PtGa2Al8 (C2/m) by r2SCAN meta-GGA → colour CIELAB (L*) 90, colour CIELAB (a*) 0.00, colour CIELAB (b*) 0.00, colour CIELAB (C*) 0.00
inverse spinel CuFe<sub>2</sub>O<sub>4</sub> (Imma) by r²SCAN+U → elastic constant (C11) 322 GPa, elastic constant (C12) 122 GPa, elastic constant (C13) 140 GPa, elastic constant (C22) 321 GPa, elastic constant (C23) 136 GPa, elastic constant (C33) 213 GPa
Ruddlesden–Popper Ba<sub>3</sub>Sn<sub>2</sub>O<sub>7</sub> by r2SCAN meta-GGA → lattice thermal conductivity along a at 300 K by the Boltzmann equation in r2SCAN 6.25 W/(m K), lattice thermal conductivity along b at 300 K by the Boltzmann equation in r2SCAN 6.25 W/(m K), lattice thermal conductivity along c at 300 K by the Boltzmann equation in r2SCAN 3.34 W/(m K), free path beyond which half of the heat is carried at 300 K by the Boltzmann equation in r2SCAN 34.7 nm, mean lattice thermal conductivity with one isotope of each element at 300 K by the Boltzmann equation in r2SCAN 5.30 W/(m K), share of the heat-carrying phonons' scattering that is by four-phonon collisions at 300 K by the Boltzmann equation in r2SCAN 9.3 %
hexagonal CrN<sub>2</sub> (P6<sub>3</sub>/mmc), (10-12) surface, spin polarization neglected by r2SCAN meta-GGA → surface energy 2.67 J/m2
monoclinic TiNb<sub>2</sub>O<sub>7</sub> (Cm), (0 1 0) surface, terminated by TiNb<sub>2</sub>O<sub>7</sub> over TiNb<sub>2</sub>O<sub>7</sub> by r2SCAN meta-GGA → outer atoms move out from slab middle (Nb) -0.02 Å
tetragonal BaPdTe (I4<sub>1</sub>md) by r²SCAN+rVV10 and r²SCAN → electron Frohlich coupling 0.426, electron polaron binding 6.0 meV, electron polaron mass 0.17 m_e, mean longitudinal polar phonon 14 meV
Cu3TaTe4 (P-43m), electrons by HSE06+SOC → highest power factor over relaxation time (300 K) 14 ×10¹⁰ W/(m K² s), highest power factor over relaxation time (600 K) 29 ×10¹⁰ W/(m K² s), highest power factor over relaxation time (900 K) 39 ×10¹⁰ W/(m K² s)
tetragonal CrFe<sub>4</sub>Al<sub>3</sub> (P4/mmm) by r2SCAN meta-GGA → mean Bader basin volume (Cr) 11.0 Å³, mean Bader basin volume (Fe) 16.3 Å³, mean Bader basin volume (Al) 7.1 Å³
K2PrBiS4 (P2/m) by r²SCAN+rVV10 (remark: 4f levels left out) → energy above hull 0.0 meV/atom, density 4.22 g/cm³, formation energy with spin-orbit coupling -1.505 eV/atom
cordylite-(Ce) NaBaCe<sub>2</sub>(CO<sub>3</sub>)<sub>4</sub>F by r²SCAN+U → net magnetic moment 0.10 μB/atom
cubic Fe (Fd-3m) by r2SCAN meta-GGA → interband ε2 (3 eV) 16, interband ε2 (5 eV) 5.4
orthorhombic K<sub>2</sub>MnS<sub>2</sub> (Ibam), (1 1 0) surface, terminated by K over S by r²SCAN+rVV10 → surface energy 0.40 J/m2
orthorhombic EuPdIn<sub>2</sub> (Cmcm) by r2SCAN meta-GGA → electrons per atom (filled shells, In 5s) 1.1, band centre from the Fermi level (filled shells, In 5s) -5.86 eV, electrons per atom (filled shells, In 5p) 2.0, band centre from the Fermi level (filled shells, In 5p) -2.66 eV
AgIn2S3Cl (R-3m) by r²SCAN shifted to the HSE06 gap → calculated onset above band gap 0.24 eV, onset of direct absorption at 10 per μm 3.32 eV, direct absorption at 589 nm 0.022 per μm, efficiency of an ideal solar cell 0.5 μm thick by direct absorption 16.1 %
orthorhombic Rh<sub>2</sub>Pt (Pnma) by r2SCAN meta-GGA → net magnetic moment 0.00 μB/atom
AgAlSnTe4 (I-4) by DFT-LDA → volume 31.6 Å³/atom
SrPt2Bi4 (P42/mnm) by r²SCAN+rVV10 → reflectance (450 nm) 51 %, reflectance (550 nm) 56 %, reflectance (633 nm) 60 %, reflectance (650 nm) 60 %
tetragonal CuMg<sub>2</sub>GaS<sub>4</sub> (I-42m), mobile electrons by r²SCAN+SOC → highest power factor over relaxation time (with a coefficient of at least 100 microvolt per K, 300 K) 2.0 ×10¹⁰ W/(m K² s), highest power factor over relaxation time (with a coefficient of at least 100 microvolt per K, 600 K) 5.4 ×10¹⁰ W/(m K² s), highest power factor over relaxation time (with a coefficient of at least 100 microvolt per K, 900 K) 21 ×10¹⁰ W/(m K² s)
orthorhombic ZrFe<sub>2</sub>Co<sub>2</sub>Si<sub>2</sub> (Pnnm) by r2SCAN meta-GGA → density 6.85 g/cm³, energy above competing phases 61 meV/atom, cohesive energy 5.32 eV/atom, states at Fermi level 0.48 per eV per atom
B2 RhFe by rSCAN → density of states within about 0.2 eV of the Fermi level 0.870 states/eV per atom, mean Fermi velocity 3.214 10⁵ m/s, spin polarisation near the Fermi level -82.54 %, largest spin moment on one atom 3.370 μB; vs observed: ordered moment 3.3 μB (CsCl type, for Fe, antiferromagnetic state, low temperature, near-equiatomic)
rhombohedral CeBr<sub>2</sub> (R3m) by r²SCAN+rVV10 → hole mass (in the ab plane) 1.5 m_e
monoclinic ZnBe<sub>2</sub>Te<sub>3</sub> (Cc), (0 1 0) surface, terminated by ZnBeTe over Te, from the bulk band edges by HSE06 hybrid DFT → surface electron affinity 2.87 eV
triclinic Ta<sub>6</sub>S (P-1), (0 1 0) surface, terminated by Ta over Ta and S by r2SCAN meta-GGA → surface energy 2.23 J/m2
orthorhombic Cu<sub>6</sub>Ag<sub>2</sub>Ge (Imm2) by optB88-vdW (remark: doubtful: it includes the strain energy of another functional's geometry) → formation energy 0.09 eV/atom